Simulation summary

r2SCAN predicts that tetragonal CoNi3Pt4 intermetallic (I4/mmm, No. 139) has an E_hull of 2 meV atom⁻¹, a crystal binding energy relative to isolated atoms of 5.31 eV/atom, a density of states at the Fermi level of 1.00 per eV per atom, a γ_bare of 18.80 mJ/(mol K²), a density of 15.96 g/cm³ and a ΔH_f (incl. SOC) of -0.126 eV/atom.
r2SCAN gives monoclinic MgZnGa intermetallic (C2/m, No. 12) an E_hull of 37 meV atom⁻¹, a crystal binding energy relative to isolated atoms of 2.13 eV/atom, a density of states at the Fermi level of 0.27 per eV per atom, a γ_bare of 1.89 mJ/(mol K²) and a density of 5.05 g/cm³.
PBEsol+DMFT gives tetragonal ordered Ta0.5Nb0.5Mn (P4/mmm, No. 123) a γ of 1.656 mJ/(mol K²).
r2SCAN predicts that cubic Y4PdIn intermetallic (F-43m, No. 216) has an E_hull of 5 meV atom⁻¹, a crystal binding energy relative to isolated atoms of 4.40 eV/atom, a density of states at the Fermi level of 0.94 per eV per atom, a γ_bare of 13.26 mJ/(mol K²) and a density of 5.84 g/cm³.
PBEsol+DMFT predicts that the (1 1 0) surface plane of tetragonal NbPd intermetallic (P4/mmm, No. 123) (9.8 Å thick film) has a γ of 6.270 mJ/(mol K²).
PET-OMAD-S (machine-learned potential) gives cubic As3 Bi1 Ga4 (P-43m, No. 215) a frequency of the lowest Γ-point optical mode (negative values denote imaginary frequencies) of 53.73 1/cm, an average linear CTE at 300 K of 5.980 ×10⁻⁶ K⁻¹, a mode-averaged Grüneisen parameter at T = 300 K of 0.626, a C_p at 300 K of 189.52 J/(mol K) and a S(298.15 K) of 294.40 J/(mol K).
r2SCAN predicts that cubic vanadium palladium antimonide (V6PdSb) (Pm-3, No. 200) has an E_hull of 62 meV atom⁻¹, a crystal binding energy relative to isolated atoms of 4.49 eV/atom, a density of states at the Fermi level of 1.13 per eV per atom, a γ_bare of 21.36 mJ/(mol K²), a density of 7.52 g/cm³ and a ΔH_f (incl. SOC) of -0.158 eV/atom.
r2SCAN predicts that monoclinic Y2Co2Zn intermetallic (C2/c, No. 15) has an E_hull of 86 meV atom⁻¹, a crystal binding energy relative to isolated atoms of 3.98 eV/atom, a density of states at the Fermi level of 0.48 per eV per atom, a γ_bare of 5.65 mJ/(mol K²) and a density of 6.44 g/cm³.